compound	space group	method	remark	total magnetic moment per formula unit [μB]
B2 ZrCo	Pm-3m	mTASK	not the ground state	0.93
PuMn2Si2	I4/mmm	LDA	other calculations of this phase find no net moment	7.94
AlV3O6F2	C2/m	r2SCAN+U	-	4.00
Na3SbTe3	P31m	r2SCAN+rVV10	-	0.00
La2Cu(SeO3)4	P21/c	r²SCAN	-	0.00
Mg20Zr9WO40	C2/m	r²SCAN	the magnetic order is undecided	2.00
ScC	Pmmn	r²SCAN	-	0.07
CaIr2Ge2	I4/mmm	r2SCAN+rVV10	-	0.00
thorutite (thorium titanate)	-	HSE06	-	0.00
CaCo2Si3	I4/mmm	r²SCAN	the magnetic order is undecided	0.19
FeIr3Al4	P4/mmm	r²SCAN	-	0.00
Cu2SnBr6	R-3	HSE06	-	0.00
HfTa3Mn8	P3m1	r²SCAN	-	5.24
MoAl4C3	P3m1	r²SCAN	-	0.00
PtPdNi2	R3m	PBEsol	another spin order may be lower	2.01
lutetium borate	Pnma	PBE	-	0.00
RuW2O6	P42/mnm	r²SCAN	-	0.00
RbCu4S3	Cmcm	r2SCAN+rVV10	-	0.00
Sc4Co3Au	P4/mmm	r²SCAN	-	2.01
half-Heusler TiNiSb	-	vdW-DF-cx	-	0.00
Sr2FeIrO6	I4/mmm	r²SCAN	-	0.00
τ-Sc2Ni21B6	-	r²SCAN	-	1.07
Na2PdNpO6	R-3	r²SCAN	-	0.00
PtFe	Pm-3m	LDA	not the ground state	3.31